LaAgAu$_2$ (I4/mmm), on the lattice of LaRhAu2; hybrid DFT (HSE06); electronic DOS in a window of about ±0.2 eV centered on the Fermi energy 0.582 states/eV per atom; average Fermi velocity 4.686 10⁵ m/s